We ran r2SCAN on SrBrCl (space group P4/nmm) and found that its magnetic moment per formula unit is 0.00 μB.

When Na2PdSe2 (space group P21/c) is calculated with r2SCAN+rVV10, the magnetic moment per formula unit is 0.00 μB.

We ran vdW-DF on CoCu3 (space group Pmm2) (remark: another spin order may be lower) and found that its magnetic moment per formula unit is 1.40 μB.

When Na3Mo4O12 (space group R-3) is calculated with r2SCAN+U (remark: the magnetic order is undecided), the magnetic moment per formula unit is 3.00 μB.

When cesium copper trichloride (space group I4/mcm) is calculated with r2SCAN+rVV10, the magnetic moment per formula unit is 0.00 μB.

We ran r2SCAN on CuAlSn2 (space group Cmmm) and found that its magnetic moment per formula unit is 0.00 μB.

When Mn4C (space group Pm-3m) is calculated with PBEsol (remark: doubtful), the magnetic moment per formula unit is 0.17 μB.

We ran rev-vdW-DF2 on O3-LiVO2 (remark: in its own antiferromagnetic order) and found that its magnetic moment per formula unit is 0.00 μB.

We ran r2SCAN+rVV10 on HfTe5 (space group Cmcm) and found that its magnetic moment per formula unit is 0.00 μB.

We ran r2SCAN on Ag2TeS (space group Cmc21) and found that its magnetic moment per formula unit is 0.00 μB.

When wadeite-type Rb2ZrSi3O9 is calculated with r2SCAN, the magnetic moment per formula unit is 0.00 μB.

When TiMnAu4 (space group C2/m) is calculated with HSE06 (remark: another spin order may be lower), the magnetic moment per formula unit is 4.74 μB.

When K2MnCl4Br2 (space group I4/mmm) is calculated with BLYP (remark: another spin order may be lower), the magnetic moment per formula unit is 3.00 μB.

We ran PBEsol+SOC on Ni8N (space group Fm-3m) and found that its magnetic moment per formula unit is 2.27 μB.

When SnF2 (space group Fm-3m) is calculated with r2SCAN, the magnetic moment per formula unit is 0.00 μB.

When Zn2AuGaO4 (space group R-3m) is calculated with r2SCAN, the magnetic moment per formula unit is 0.00 μB.

We ran r2SCAN on K3AsSe3 (space group P213) and found that its magnetic moment per formula unit is 0.00 μB.

When RhPtNi2 (space group P4mm) is calculated with mBEEF (remark: another spin order may be lower), the magnetic moment per formula unit is 2.76 μB.

We ran r2SCAN on La3FeInS7 (space group P63) and found that its magnetic moment per formula unit is 0.00 μB.

We ran r2SCAN+rVV10 on Rb2K2I (space group P4/mmm) and found that its magnetic moment per formula unit is 0.00 μB.

When MgZrIrCo (space group P4/nmm) is calculated with optB86b-vdW+SOC, the magnetic moment per formula unit is 0.40 μB.

When AgNdO2 (space group I41/amd) is calculated with HSE06 (remark: another spin order may be lower), the magnetic moment per formula unit is 3.0 μB.

When barium pernitride (space group C2/c) is calculated with r2SCAN+D3, the magnetic moment per formula unit is 0.00 μB.

We ran r2SCAN+rVV10 on AgCoP (space group F-43m) (remark: another spin order may be lower) and found that its magnetic moment per formula unit is 1.65 μB.

We ran r2SCAN on BCT-zinc oxide and found that its magnetic moment per formula unit is 0.00 μB.

We ran PBE0 on Sr3Ga2O6 (space group I4/mmm) and found that its magnetic moment per formula unit is 0.00 μB.

When PbBiTh4N4 (space group P4/mmm) is calculated with PBEsol, the magnetic moment per formula unit is 0.00 μB.

When TlLa2NbW2O12 (space group C2/c) is calculated with r2SCAN, the magnetic moment per formula unit is 0.00 μB.

We ran r2SCAN+rVV10 on NaNiGe (space group P4/nmm) and found that its magnetic moment per formula unit is 0.00 μB.

We ran r2SCAN on SrVF7 (space group P21/m) and found that its magnetic moment per formula unit is 0.01 μB.

We ran r2SCAN+rVV10 on Rb7Au3W2O8 (space group P-42m) and found that its magnetic moment per formula unit is 0.00 μB.

We ran r2SCAN+rVV10 on In15RhGe16Te48 (space group P312) and found that its magnetic moment per formula unit is 0.00 μB.